With r2SCAN, we obtain for hexagonal Zr₄InPN₂ in #187 an elastic constant (C11) of 279 GPa, an elastic constant (C12) of 92.5 GPa, an elastic constant (C13) of 101 GPa, an elastic constant (C33) of 286 GPa and an elastic constant (C44) of 112 GPa.
Calculations on orthorhombic HfTi₂Ga in #63 with r2SCAN yield a mean Bader charge (Hf) of 1.25 e, a mean Bader charge (Ti) of 0.35 e and a mean Bader charge (Ga) of -1.96 e.
With r2SCAN, we obtain for cubic YOs₄P₁₂ in #204 a mean Bader charge (Y) of 1.92 e, a mean Bader charge (Os) of 0.01 e and a mean Bader charge (P) of -0.16 e.
With r2SCAN, we obtain for monoclinic LaPdSn₂ in #11 an electrons per atom (filled shells, Sn 5s) of 1.4, a band centre from the Fermi level (filled shells, Sn 5s) of -7.68 eV, an electrons per atom (filled shells, Sn 5p) of 2.7 and a band centre from the Fermi level (filled shells, Sn 5p) of -2.81 eV.
Calculations on tetragonal LiBaGaSb₂ in #119 with r2SCAN+rVV10 yield an energy above hull of 13 meV/atom, a cohesive energy of 3.29 eV/atom, a density of 5.51 g/cm³ and a formation energy with spin-orbit coupling of -0.796 eV/atom.
With r2SCAN+rVV10, we obtain for monoclinic Ca₅SnSe₆ in #12 a field gradient Vzz (Sn) of 0.34 ×10²¹ V/m² and a field gradient's asymmetry (Sn) of 0.13.
With r2SCAN shifted to the HSE06 gap, we obtain for FrTaN2 in I-42d an onset of direct absorption at 1 per μm of 3.13 eV, a theoretical onset above band gap of 0.01 eV, an onset of direct absorption at 10 per μm of 3.36 eV, a direct absorption at 589 nm of 0.00 per μm and an efficiency of an ideal solar cell 0.5 μm thick by direct absorption of 3.1 %.
With r2SCAN+rVV10, we obtain for the I4₁/amd BaCu₂O₂(001)/R3̄m NaInSe₂(101̄4) interface a shortest distance across of 2.16 Å.
With r2SCAN+rVV10, we obtain for a neutral zirconium vacancy in cubic Ag₃ZrTe₄ in #215 (at the Zr-rich extreme) a formation energy of 4.1 eV.
With r2SCAN, we obtain for tetragonal Sr₂CuAu₃Zn₄ in #115 a quadrupole coupling size (Cu) of 18.8 MHz and a highest NQR line (Cu) of 9.39 MHz.
Calculations on NbNiSb in Pnma with r2SCAN yield a mean Bader basin volume (Nb) of 15.7 Å³, a mean Bader basin volume (Ni) of 13.4 Å³ and a mean Bader basin volume (Sb) of 20.5 Å³.
With HSE06, we obtain for tellurium substituting for antimony in half-Heusler ScNiSb in #216 (remark: further charges may be stable) a transition level above valence band (+1/0) of 0.37 eV and a transition level below conduction band (+1/0) of 0.03 eV.
Calculations on γ-GaSe in R3m with SevenNet-l3i5+D3(BJ) (machine-learned potential) yield a lowest optical phonon at the zone centre (negative if imaginary) of 46.36 cm⁻¹.
Calculations on a (100)-oriented surface of tetragonal Zr₄GaSi in #97 (top layer a half layer of GaSi, then 2 Zr) with r2SCAN yield a work function of 3.9 eV.
With vdW-DF2, we obtain for a 2D slab of monoclinic WMoS₂Se₂ in #10 (1 ML) (remark: doubtful) a surface electron affinity of 4.4 eV.
With r2SCAN, we obtain for cubic Laves phase NbCr₂ ((001) biaxial strain, ε = +0.5%) a lowest optical phonon at the zone centre (negative if imaginary) of 194.9 cm⁻¹.